First-principles data

## GdV₂O₄ (#62)
HSE06 results
volume: 11.0 Å³ per atom

## Ir₄Co₃Ni₃ (#59), 2 + 2 superlattice
PET-OMat-S (machine-learned potential) results
volume: 12.4 Å³ per atom

## LiTa2NbO8 (Cm)
r²SCAN results
volume: 13.3 Å³ per atom

## FeCoB2 (Pmc21)
PBEsol results
volume: 7.6 Å³ per atom

## La₂CrB₁₀ (#55)
r²SCAN results
volume: 10.8 Å³ per atom

## Nb2Mn3Si (R-3m)
HSE06 results
remark: doubtful: the cells may be in different spin or electronic states, so their differences needn't come from the stated change
volume: 15.5 Å³ per atom

## CaBe₁₃ (#226)
r²SCAN results
volume: 9.6 Å³ per atom

## ZnCd₂Se₃ (#156)
PET-OMAD-S (machine-learned potential) results
volume: 26.2 Å³ per atom

## Ba₂PtAuC₈ (#187)
r²SCAN results
volume: 16.5 Å³ per atom

## As₅P₃ (#156), +1% uniaxial strain along [11-20]
vdW-DF-cx results
volume: 22.5 Å³ per atom

## PdCu₆Au (#187)
r²SCAN results
volume: 12.7 Å³ per atom

## Ag₈Zr (#139)
r²SCAN results
volume: 17.9 Å³ per atom